Computed values

kotulskite (palladium monotelluride) (P6₃/mmc, #194)
functional: optB88-vdW
electronic DOS in a window of about ±0.2 eV centered on the Fermi energy: 0.534 states/eV per atom
⟨vF⟩: 5.489 10⁵ m/s